DFT results

compound & symmetry & method & result \\
\hline
SrNi$_{2}$Mg$_{3}$ & P6/mmm & DFT-r2SCAN & cell volume V (6 atoms) 123.5 Å³ \\
SrBi2Ni2O7 & C2 & PBE+U & cell volume V 407.3 Å³; number of formula units Z 2 \\
Rb$_{3}$Cr$_{2}$SnBr$_{9}$ & P-3m1 & r2SCAN+U+rVV10 & cell volume V 473.6 Å³; number of formula units Z 1; volume per atom 31.57 Å³ \\
MgIrP & Pnma & PET-OMat-S (machine-learned potential) & cell volume V 180.9 Å³; number of atoms in the cell 12 \\
Bi2Sn2S5 & Pnma & DFT-r2SCAN & cell volume V 937.8 Å³; number of atoms in the cell 36 \\
Cu$_{8}$Ge & I4/mmm & PET-MAD-S 1.6 (machine-learned potential) & cell volume V (Z = 2) 213.5 Å³ \\
Mg4Ti6O4N5 & Cmmm & DFT-r2SCAN & cell volume V (Z = 2) 376.6 Å³ \\
Sr$_{2}$WVO$_{6}$ & Fm-3m & PBE+U & cell volume V (40 atoms) 526.4 Å³ \\
CsCuTiSe3 & P21/m & DFT-r2SCAN & cell volume V 313.3 Å³; number of atoms in the cell 12; volume per atom 26.11 Å³ \\
Sc$_{2}$Sb$_{2}$SeTe$_{5}$ & Cm & DFT (LDA) & cell volume V 559.7 Å³; number of atoms in the cell 20 \\
Ga$_{10}$SbP$_{9}$ & Cm & r2SCAN+rVV10 & cell volume V 832.8 Å³; number of formula units Z 2 \\
La4Se3S & Pm-3m & r2SCAN+rVV10 & cell volume V (8 atoms) 219.4 Å³ \\
BaLa$_{2}$Pt & R3m & MACE-MPA-0 (machine-learned potential) & cell volume V (hexagonal axes, 12 atoms) 496.1 Å³ \\
Heusler Co$_{2}$FeSi & - & DFT-PBEsol & cell volume V (16 atoms) 170.9 Å³ \\
NbSi$_{5}$C$_{3}$Ge$_{3}$ & P3m1 & DFT-PBE & cell volume V 192.6 Å³; number of atoms in the cell 12 \\
BiScO$_{2}$ & P-3 & r2SCAN+rVV10 & cell volume V 1218 Å³; number of formula units Z 18 \\
W$_{2}$CoIr$_{4}$Ga & P4/mmm & DFT-r2SCAN & cell volume V 113.9 Å³; number of formula units Z 1 \\
Fe$_{4}$Ni$_{2}$Pt & I4/mmm & DFT-r2SCAN & cell volume V 170.9 Å³; number of formula units Z 2 \\
MnSb$_{2}$FeO$_{6}$ & R3 & DFT-PBE & cell volume V (hexagonal axes, 30 atoms) 394.3 Å³ \\
IrC & P6$_{3}$/mmc & rMS-RPBEl & cell volume V 40.15 Å³; number of formula units Z 2 \\
SnGeSTe & Cm & PET-MAD-S 1.6 (machine-learned potential) & cell volume V 218.7 Å³; number of formula units Z 2; volume per atom 27.34 Å³ \\
InCo & Pm-3m & DFT-PBEsol & cell volume V 29.10 Å³; number of formula units Z 1 \\
NiCu & Pm-3m & optB88-vdW & cell volume V (Z = 1) 22.71 Å³ \\
Mn$_{3}$Cr$_{3}$Ti$_{2}$O$_{16}$ & P1 & r2SCAN+U & cell volume V (Z = 1) 253.7 Å³ \\
Cd2GaAsS2 & P3m1 & r2SCAN+rVV10 & cell volume V (6 atoms) 144.5 Å³ \\
MgHgZn$_{2}$O$_{4}$ & P3m1 & DFT-PBE & cell volume V 109.0 Å³; number of formula units Z 1; volume per atom 13.63 Å³ \\
NbVO$_{5}$ & P2$_{1}$/m & r2SCAN+rVV10 & cell volume V (14 atoms) 163.8 Å³ \\
RhCu$_{5}$ & P4/mmm & HSEsol & cell volume V (Z = 1) 70.97 Å³; volume per atom 11.83 Å³ \\
Os$_{3}$Ga & Fm-3m & PET-OMat-S (machine-learned potential) & cell volume V 233.6 Å³; number of formula units Z 4 \\
LiCa$_{2}$Pt$_{2}$ & Immm & DFT-PBEsol & cell volume V (10 atoms) 202.9 Å³ \\
dhcp Al & - & MEAM (force field) & cell volume V (4 atoms) 66.40 Å³ \\
orthorhombic Ba2SiO4 & Pnma & DFT-r2SCAN & cell volume V 451.6 Å³; number of formula units Z 4; volume per atom 16.13 Å³ \\